Calculated properties

We ran r2SCAN meta-GGA on Li2HgGeSe4 (P-42m, #111) and found that its cell volume (Z = 1) is 199.4 Å³.

We ran rVV10 on Sn2As2Te5 (P-3m1, #164) and found that its cell volume (9 atoms) is 281.8 Å³ and its volume per atom is 31.31 Å³.

When caesium graphite (CsC8) (P6/mmm, #191) is calculated with PET-OMat-S (machine-learned potential), the cell volume is 133.3 Å³, the number of atoms in the cell is 9 and the volume per atom is 14.81 Å³.

We ran r2SCAN meta-GGA on Fe3Ni (R-3m, #166) and found that its cell volume (hexagonal axes, 12 atoms) is 137.8 Å³.

We ran r2SCAN meta-GGA on YCo3 (R-3m) and found that its cell volume (hexagonal axes) is 527.4 Å³ and its number of formula units Z is 9.

When GaPCl (R-3m, #166) is calculated with r2SCAN+rVV10, the cell volume (hexagonal axes, 18 atoms) is 424.6 Å³.

When Nb2CrMn3Co6 (C2/m, #12) is calculated with PET-OMat-S (machine-learned potential), the cell volume is 305.4 Å³ and the number of formula units Z is 2.

We ran rev-vdW-DF2 on TiPtS2Se2 (P2/m, #10) and found that its cell volume is 124.5 Å³ and its number of formula units Z is 1.

We ran GGA-PBE on SnOS (P213, #198) and found that its cell volume is 201.1 Å³ and its number of formula units Z is 4.

We ran CHGNet 0.3.0 (machine-learned potential) on In2NbVO8 (P2) and found that its cell volume (Z = 1) is 145.1 Å³.

We ran r2SCAN meta-GGA on brownmillerite Sr2In2O5 (Ima2, #46) and found that its cell volume (36 atoms) is 564.8 Å³.

We ran HSEsol on Hg3ZnTe4 (I-42m) and found that its cell volume is 517.1 Å³ and its number of formula units Z is 2.

When Nb3GaSi5 (Cmcm, #63) is calculated with r2SCAN meta-GGA, the cell volume is 543.2 Å³ and the number of atoms in the cell is 36.

When BaPtCdGa2 (I-4m2, #119) is calculated with GGA-PBEsol, the cell volume (10 atoms) is 223.9 Å³.

When Ni5TiO2F10 (P-421m, #113) is calculated with r2SCAN+U, the cell volume is 397.4 Å³, the number of formula units Z is 2 and the volume per atom is 11.04 Å³.

When Ca4Mg (I4/m) is calculated with MEAM (force field), the cell volume is 381.3 Å³, the number of atoms in the cell is 10 and the volume per atom is 38.13 Å³.

When Na2Nb3O6 (P63/mcm, #193) is calculated with SCAN, the cell volume is 260.7 Å³, the number of formula units Z is 2 and the volume per atom is 11.85 Å³.

We ran r2SCAN+U on FePdF5 (P-1, #2) and found that its cell volume is 179.3 Å³, its number of formula units Z is 2 and its volume per atom is 12.81 Å³.

We ran HSE06 hybrid DFT on HgSc2SeTe3 (P1, #1) and found that its cell volume is 249.4 Å³ and its number of atoms in the cell is 7.

When La2(CN2)3 (C2/m, #12) is calculated with HSE06 hybrid DFT, the cell volume is 329.8 Å³ and the number of formula units Z is 2.

When RbKSeS (P3m1, #156) is calculated with HSE06 hybrid DFT, the cell volume is 141.8 Å³ and the number of atoms in the cell is 4.

When CsKSe (P42/mmc, #131) is calculated with HSE06 hybrid DFT, the cell volume is 270.1 Å³ and the number of formula units Z is 2.

When Pd8Zr33N30 (I4/mmm, #139) is calculated with r2SCAN meta-GGA, the cell volume (Z = 2) is 1816 Å³.

When Lu2ZnO4 (Imm2, #44) is calculated with r2SCAN meta-GGA, the cell volume (42 atoms) is 522.9 Å³.